First-principles data

With r2SCAN shifted to the HSE06 gap, we obtain for potassium hexahydridoplatinate (space group Fm-3m, No. 225) an absorption threshold for vertical transitions at α = 10 μm⁻¹ of 5.31 eV, a direct absorption coefficient at 589 nm of 0.00 per μm and an ideal solar cell efficiency for a 0.5 μm thick absorber with direct absorption only of 0.0 %.